Simulation summary

* BaIr2P2 (I4/mmm): r2SCAN+rVV10 cell volume (Z = 2) 197.2 Å³, volume per atom 19.72 Å³